Simulation summary

ZrS<sub>3</sub>/Cu<sub>2</sub>WS<sub>4</sub> vdW heterojunction
functional: HSE06 with r²SCAN's spin-orbit shift
calculated lower sheet's gap: 2.48 eV
calculated upper sheet's gap: 2.01 eV

BiN3S4Cl4 (space group P-1)
functional: r²SCAN+rVV10
mean electron effective mass: 10.00 m_e

YHfB<sub>4</sub> (space group P6/mmm)
functional: r2SCAN meta-GGA
reflectance (450 nm): 46 %
reflectance (550 nm): 40 %
reflectance (633 nm): 36 %
reflectance (650 nm): 34 %

stannite-type Ag<sub>2</sub>ZnGeSe<sub>4</sub>
functional: DFT-LDA
remark: doubtful: it includes the strain energy of another functional's geometry
formation energy: -0.22 eV/atom

Zr<sub>4</sub>CSb<sub>2</sub>As (space group P-3m1)
functional: r2SCAN meta-GGA
states at the Fermi level: 0.49 per eV per atom

AgInMnTe2 (space group I-4m2)
functional: DFT (PBEsol)
remark: doubtful
mean electron effective mass: 0.43 m_e

Zn<sub>3</sub>(AsO<sub>4</sub>)<sub>2</sub> (space group P2<sub>1</sub>/c)
functional: r2SCAN meta-GGA
bulk over shear modulus: 2.72
longitudinal sound speed: 4.91 km/s
transverse sound speed: 2.44 km/s
mean sound speed: 2.74 km/s
Debye temperature: 344 K
minimum lattice thermal conductivity: 0.97 W/(m K)

Ra<sub>2</sub>TiTaO<sub>6</sub> (space group I4/mmm)
functional: r²SCAN+U
net magnetic moment: 0.00 μB/atom

V<sub>5</sub>Si (space group Cmmm), neutral vanadium monovacancy (v<sub>V</sub>), under V-rich growth conditions, 2a site at x = 0, y = 0, z = 0
functional: r2SCAN meta-GGA
unrelaxed formation energy: 2.27 eV
change of net moment: 1.2 μB

Mn<sub>2</sub>FeNi (space group Pmm2), pressure: 6 GPa
functional: HSE06 hybrid DFT
volume: 9.8 Å³/atom

Mg7HgCd16S24 (space group Pm)
functional: r²SCANh
volume: 24.5 Å³/atom

Na2LiRhH6 (space group P-3m1)
functional: r2SCAN meta-GGA
remark: doubtful
hole mass (harmonic mean over directions): 1.684 m_e

(010)-oriented LaBiO<sub>2</sub>Se surface (space group P2<sub>1</sub>/m), 4.1-Å-thick slab
functional: HSEsol+SOC
surface electron affinity: 2.24 eV

Fm-3m YSe(100) on top of P6<sub>3</sub>/mmc InGaO<sub>3</sub>(11-20)
functional: r²SCAN+rVV10
shortest distance across: 2.21 Å
interface dipole: -0.844 eV

6R-TaS<sub>2</sub> (space group R3m), biaxially strained by -3% in the (0001) plane
functional: r²SCAN+D3(BJ)
density of states within about 0.2 eV of the Fermi level: 0.521 states/eV per atom
energy relative to the unstrained cell: 29.79 meV/atom
mean in-plane stress, positive in tension: -8.584 GPa

TaPt<sub>2</sub>Ni (space group Pmmn)
functional: HSE06 hybrid DFT
volume: 14.4 Å³/atom